First-principles data

SrPtIn2 (Cmcm) by r2SCAN => ε_1 at 633 nm -1.5, imaginary part of the dielectric function at 633 nm 15
Ba2CdSe2F2 (P-4m2) by PET-MAD-S 1.6 (machine-learned potential) => polycrystalline shear modulus in the Voigt-Reuss-Hill approximation 25.03 GPa, E_Hill 63.59 GPa, c11 89.82 GPa, c12 18.53 GPa, c13 35.11 GPa, c33 59.92 GPa
Nb2MnSi2 (P4/mbm) by r2SCAN => magnitude of the Mn quadrupole coupling constant 2.89 MHz, maximum manganese nuclear quadrupole resonance (NQR) frequency 0.867 MHz, V_zz at the Si nucleus -1.69 ×10²¹ V/m², silicon electric field gradient (EFG) asymmetry parameter 0.70
Os3H2C8O8S2 (C2/c) by r2SCAN+rVV10 => mean net atomic charge of Os from Bader analysis 1.03 e, mean net atomic charge of H from Bader analysis -0.24 e, mean net atomic charge of C from Bader analysis 1.01 e, mean net atomic charge of O from Bader analysis -1.18 e, mean net atomic charge of S from Bader analysis -0.62 e